DFT results

## Nb2RaO6 (P2_1/c)
r²SCAN results
remark: without LO-TO splitting
ω_max(Γ): 824 cm^-1